crystal; symmetry; system; method; remark; result
In2Ca2O5; Ima2; electron carriers; HSE06 with spin–orbit coupling; -; "thermopower S with 1e+18 carriers/cm³ at 300 K -361 μV K⁻¹; thermopower S with 1e+19 carriers/cm³ at 300 K -175 μV K⁻¹; thermopower S with 1e+20 carriers/cm³ at 300 K -51 μV K⁻¹"
PdBr2; C2/c; holes; HSE06 with spin–orbit coupling; -; "thermopower S with 1e+18 carriers/cm³ at 300 K 561 μV K⁻¹; thermopower S with 1e+19 carriers/cm³ at 300 K 363 μV K⁻¹; thermopower S with 1e+20 carriers/cm³ at 300 K 175 μV K⁻¹; thermopower S with 1e+21 carriers/cm³ at 300 K 55 μV K⁻¹"
InMgAgSe3; Cm; electron carriers; HSE06 with spin–orbit coupling; -; "thermopower S with 1e+18 carriers/cm³ at 300 K -254 μV K⁻¹; thermopower S with 1e+19 carriers/cm³ at 300 K -94 μV K⁻¹; thermopower S with 1e+20 carriers/cm³ at 300 K -26 μV K⁻¹"
InCu4Y; F-43m; holes; r2SCAN with spin–orbit coupling; The undoped crystal's own electrons and holes change the coefficient by 10 μV/K or more up to 10²⁰ per cm³ at 300 K, up to 10²¹ at 600 K and up to 10²¹ at 900 K, and the second set's often at heavier doping and lower temperature too. Those values hang on the overlap, and on giving electrons and holes the same relaxation time. r2SCAN can close a real gap. HSE06 gives these bands no gap; "thermopower S with 1e+18 carriers/cm³ at 300 K 13 μV K⁻¹; thermopower S with 1e+19 carriers/cm³ at 300 K 17 μV K⁻¹; thermopower S with 1e+20 carriers/cm³ at 300 K 46 μV K⁻¹; thermopower S with 1e+21 carriers/cm³ at 300 K 57 μV K⁻¹"
ZnCd2Se2S; Cmc21; electron carriers; HSE06 with spin–orbit coupling; -; "thermopower S with 1e+18 carriers/cm³ at 300 K -246 μV K⁻¹; thermopower S with 1e+19 carriers/cm³ at 300 K -89 μV K⁻¹; thermopower S with 1e+20 carriers/cm³ at 300 K -23 μV K⁻¹"
MoCaSr2O6; P21/c; holes; r2SCAN with spin–orbit coupling; The holes are so heavy that they may hop rather than move in bands, which the calculation assumes; "thermopower S with 1e+18 carriers/cm³ at 300 K 815 μV K⁻¹; thermopower S with 1e+19 carriers/cm³ at 300 K 616 μV K⁻¹; thermopower S with 1e+20 carriers/cm³ at 300 K 418 μV K⁻¹; thermopower S with 1e+21 carriers/cm³ at 300 K 219 μV K⁻¹"
MgAl2Cl8; C2/c; holes; r2SCAN with spin–orbit coupling; The holes are so heavy that they may hop rather than move in bands, which the calculation assumes; "thermopower S with 1e+18 carriers/cm³ at 300 K 751 μV K⁻¹; thermopower S with 1e+19 carriers/cm³ at 300 K 552 μV K⁻¹; thermopower S with 1e+20 carriers/cm³ at 300 K 354 μV K⁻¹; thermopower S with 1e+21 carriers/cm³ at 300 K 158 μV K⁻¹"
ZnCaBaSb2; Cmc21; electron carriers; HSE06 with spin–orbit coupling; -; "thermopower S with 1e+18 carriers/cm³ at 300 K -370 μV K⁻¹; thermopower S with 1e+19 carriers/cm³ at 300 K -183 μV K⁻¹; thermopower S with 1e+20 carriers/cm³ at 300 K -55 μV K⁻¹"
ZnLi2GeO4; Pmn21; electron carriers; HSE06 with spin–orbit coupling; -; "thermopower S with 1e+18 carriers/cm³ at 300 K -377 μV K⁻¹; thermopower S with 1e+19 carriers/cm³ at 300 K -189 μV K⁻¹; thermopower S with 1e+20 carriers/cm³ at 300 K -56 μV K⁻¹"
C16H14K2N6O5; C2; electron carriers; r2SCAN with spin–orbit coupling; The electrons are so heavy that they may hop rather than move in bands, which the calculation assumes; "thermopower S with 1e+18 carriers/cm³ at 300 K -620 μV K⁻¹; thermopower S with 1e+19 carriers/cm³ at 300 K -421 μV K⁻¹; thermopower S with 1e+20 carriers/cm³ at 300 K -224 μV K⁻¹; thermopower S with 1e+21 carriers/cm³ at 300 K -45 μV K⁻¹"
Sr2SnO4; Cmce; holes; r2SCAN with spin–orbit coupling; The holes are so heavy that they may hop rather than move in bands, which the calculation assumes; "thermopower S with 1e+18 carriers/cm³ at 300 K 763 μV K⁻¹; thermopower S with 1e+19 carriers/cm³ at 300 K 564 μV K⁻¹; thermopower S with 1e+20 carriers/cm³ at 300 K 369 μV K⁻¹; thermopower S with 1e+21 carriers/cm³ at 300 K 190 μV K⁻¹"
CaGe(BO3)2; R-3; electrons; HSE06 with spin–orbit coupling; -; "thermopower S with 1e+18 carriers/cm³ at 300 K -546 μV K⁻¹; thermopower S with 1e+19 carriers/cm³ at 300 K -350 μV K⁻¹; thermopower S with 1e+20 carriers/cm³ at 300 K -172 μV K⁻¹; thermopower S with 1e+21 carriers/cm³ at 300 K -47 μV K⁻¹"
RhSbSe; P213; holes; HSE06 with spin–orbit coupling; -; "thermopower S with 1e+18 carriers/cm³ at 300 K 523 μV K⁻¹; thermopower S with 1e+19 carriers/cm³ at 300 K 328 μV K⁻¹; thermopower S with 1e+20 carriers/cm³ at 300 K 160 μV K⁻¹; thermopower S with 1e+21 carriers/cm³ at 300 K 54 μV K⁻¹"
In4HgP4S; R3m; electron carriers; HSE06 with spin–orbit coupling; -; "thermopower S with 1e+18 carriers/cm³ at 300 K -197 μV K⁻¹; thermopower S with 1e+19 carriers/cm³ at 300 K -64 μV K⁻¹"
HoRbS2; R-3m; holes; HSE06 hybrid DFT; -; "thermopower S with 1e+18 carriers/cm³ at 300 K 564 μV K⁻¹; thermopower S with 1e+19 carriers/cm³ at 300 K 367 μV K⁻¹; thermopower S with 1e+20 carriers/cm³ at 300 K 182 μV K⁻¹; thermopower S with 1e+21 carriers/cm³ at 300 K 41 μV K⁻¹"
LiNH3I; Cmc21; electron carriers; HSE06 with spin–orbit coupling; -; "thermopower S with 1e+18 carriers/cm³ at 300 K -371 μV K⁻¹; thermopower S with 1e+19 carriers/cm³ at 300 K -183 μV K⁻¹; thermopower S with 1e+20 carriers/cm³ at 300 K -55 μV K⁻¹"
HgPb2O2Cl2; C2/m; holes; HSE06 with spin–orbit coupling; -; "thermopower S with 1e+18 carriers/cm³ at 300 K 483 μV K⁻¹; thermopower S with 1e+19 carriers/cm³ at 300 K 289 μV K⁻¹; thermopower S with 1e+20 carriers/cm³ at 300 K 122 μV K⁻¹; thermopower S with 1e+21 carriers/cm³ at 300 K 45 μV K⁻¹"
icosahedral boron arsenide (B6As); -; electron carriers; HSE06 with spin–orbit coupling; -; "thermopower S with 1e+18 carriers/cm³ at 300 K -477 μV K⁻¹; thermopower S with 1e+19 carriers/cm³ at 300 K -282 μV K⁻¹; thermopower S with 1e+20 carriers/cm³ at 300 K -112 μV K⁻¹; thermopower S with 1e+21 carriers/cm³ at 300 K -32 μV K⁻¹"
Cd2BiAg3O6; C2/m; holes; HSE06 with spin–orbit coupling; -; "thermopower S with 1e+18 carriers/cm³ at 300 K 726 μV K⁻¹; thermopower S with 1e+19 carriers/cm³ at 300 K 528 μV K⁻¹; thermopower S with 1e+20 carriers/cm³ at 300 K 330 μV K⁻¹; thermopower S with 1e+21 carriers/cm³ at 300 K 136 μV K⁻¹"
Sb2Te3; P-3m1; electron carriers; HSE06 with spin–orbit coupling; -; "thermopower S with 1e+18 carriers/cm³ at 300 K -288 μV K⁻¹; thermopower S with 1e+19 carriers/cm³ at 300 K -153 μV K⁻¹; thermopower S with 1e+20 carriers/cm³ at 300 K -58 μV K⁻¹"
Al3BN4; Cm; electron carriers; r2SCAN with spin–orbit coupling; -; "thermopower S with 1e+18 carriers/cm³ at 300 K -410 μV K⁻¹; thermopower S with 1e+19 carriers/cm³ at 300 K -220 μV K⁻¹; thermopower S with 1e+20 carriers/cm³ at 300 K -79 μV K⁻¹; thermopower S with 1e+21 carriers/cm³ at 300 K -41 μV K⁻¹"
pseudobrookite TiGa2O5; -; electron carriers; r2SCAN with spin–orbit coupling; -; "thermopower S with 1e+18 carriers/cm³ at 300 K -560 μV K⁻¹; thermopower S with 1e+19 carriers/cm³ at 300 K -363 μV K⁻¹; thermopower S with 1e+20 carriers/cm³ at 300 K -178 μV K⁻¹; thermopower S with 1e+21 carriers/cm³ at 300 K -64 μV K⁻¹"
ordered CuGa0.5Al0.5Te2; I-42m; holes; HSE06 with spin–orbit coupling; -; "thermopower S with 1e+18 carriers/cm³ at 300 K 419 μV K⁻¹; thermopower S with 1e+19 carriers/cm³ at 300 K 237 μV K⁻¹; thermopower S with 1e+20 carriers/cm³ at 300 K 92 μV K⁻¹; thermopower S with 1e+21 carriers/cm³ at 300 K 31 μV K⁻¹"
Ba2Mg3F10; C2/m; electrons; HSE06 with spin–orbit coupling; -; "thermopower S with 1e+18 carriers/cm³ at 300 K -405 μV K⁻¹; thermopower S with 1e+19 carriers/cm³ at 300 K -214 μV K⁻¹; thermopower S with 1e+20 carriers/cm³ at 300 K -68 μV K⁻¹"
Pt3Zn2O8; C2/m; electron carriers; r2SCAN with spin–orbit coupling; -; "thermopower S with 1e+18 carriers/cm³ at 300 K -636 μV K⁻¹; thermopower S with 1e+19 carriers/cm³ at 300 K -439 μV K⁻¹; thermopower S with 1e+20 carriers/cm³ at 300 K -251 μV K⁻¹; thermopower S with 1e+21 carriers/cm³ at 300 K -94 μV K⁻¹"
W2ScCuO8; P-1; electron carriers; r2SCAN with spin–orbit coupling; The undoped crystal's own electrons and holes change the coefficient by 10 μV/K or more up to 10¹⁹ per cm³ at 900 K, and the second set's often at heavier doping and lower temperature too. Those values hang on the gap, and on giving electrons and holes the same relaxation time. r2SCAN usually makes a gap too narrow. HSE06 gives these bands a gap of 2.08 eV; "thermopower S with 1e+18 carriers/cm³ at 300 K -666 μV K⁻¹; thermopower S with 1e+19 carriers/cm³ at 300 K -468 μV K⁻¹; thermopower S with 1e+20 carriers/cm³ at 300 K -273 μV K⁻¹; thermopower S with 1e+21 carriers/cm³ at 300 K -107 μV K⁻¹"
kravtsovite (Ag2PdS); -; holes; r2SCAN with spin–orbit coupling; The undoped crystal's own electrons and holes change the coefficient by 10 μV/K or more up to 10²¹ per cm³ at 300 K, up to 10²¹ at 600 K and up to 10²¹ at 900 K, and the second set's often at heavier doping and lower temperature too. Those values, of which some even have their sign reversed, hang on the overlap, and on giving electrons and holes the same relaxation time. r2SCAN can close a real gap. HSE06 gives these bands no gap; "thermopower S with 1e+18 carriers/cm³ at 300 K -1 μV K⁻¹; thermopower S with 1e+19 carriers/cm³ at 300 K -1 μV K⁻¹; thermopower S with 1e+20 carriers/cm³ at 300 K -1 μV K⁻¹; thermopower S with 1e+21 carriers/cm³ at 300 K -1 μV K⁻¹"
In2SrP2; P63/mmc; holes; HSE06 with spin–orbit coupling; -; "thermopower S with 1e+18 carriers/cm³ at 300 K 331 μV K⁻¹; thermopower S with 1e+19 carriers/cm³ at 300 K 151 μV K⁻¹; thermopower S with 1e+20 carriers/cm³ at 300 K 43 μV K⁻¹"
Sn2MgO3; Pnma; holes; HSE06 with spin–orbit coupling; -; "thermopower S with 1e+18 carriers/cm³ at 300 K 496 μV K⁻¹; thermopower S with 1e+19 carriers/cm³ at 300 K 299 μV K⁻¹; thermopower S with 1e+20 carriers/cm³ at 300 K 115 μV K⁻¹"
ZrCu2P2; P-3m1; electrons; HSE06 with spin–orbit coupling; -; "thermopower S with 1e+18 carriers/cm³ at 300 K -2 μV K⁻¹; thermopower S with 1e+19 carriers/cm³ at 300 K -2 μV K⁻¹; thermopower S with 1e+20 carriers/cm³ at 300 K -3 μV K⁻¹; thermopower S with 1e+21 carriers/cm³ at 300 K -5 μV K⁻¹"
CuP3O8; C2/m; holes; HSE06 with spin–orbit coupling; The holes are so heavy that they may hop rather than move in bands, which the calculation assumes; "thermopower S with 1e+18 carriers/cm³ at 300 K 801 μV K⁻¹; thermopower S with 1e+19 carriers/cm³ at 300 K 603 μV K⁻¹; thermopower S with 1e+20 carriers/cm³ at 300 K 404 μV K⁻¹; thermopower S with 1e+21 carriers/cm³ at 300 K 203 μV K⁻¹"
ZrBa2GeO6; Fm-3m; electron carriers; r2SCAN with spin–orbit coupling; -; "thermopower S with 1e+18 carriers/cm³ at 300 K -503 μV K⁻¹; thermopower S with 1e+19 carriers/cm³ at 300 K -310 μV K⁻¹; thermopower S with 1e+20 carriers/cm³ at 300 K -154 μV K⁻¹; thermopower S with 1e+21 carriers/cm³ at 300 K -70 μV K⁻¹"